{"formula": "K2NbP2", "sg": "Ibam", "xc": "an independent-particle absorption spectrum (r²SCAN+rVV10, shifted to HSE06's gap)", "photovoltaic efficiency limit for an absorber thickness of 50 nm [%]": 16.0, "Δn(589 nm)": 0.891, "real refractive index (589 nm)": 2.39, "calculated absorption onset offset E_onset − Eg [eV]": 0.00}
{"formula": "RbCuTiTe3", "sg": "C2221", "xc": "r²SCAN with independent particles and HSE06's gap", "photovoltaic efficiency limit for an absorber thickness of 50 nm [%]": 16.3}
{"formula": "SbPTe3", "sg": "R3m", "xc": "an independent-particle absorption spectrum (r²SCAN+rVV10, shifted to HSE06's gap)", "photovoltaic efficiency limit for an absorber thickness of 50 nm [%]": 9.5, "Δn(589 nm)": 1.069, "real refractive index (589 nm)": 4.63, "calculated absorption onset offset E_onset − Eg [eV]": 0.01}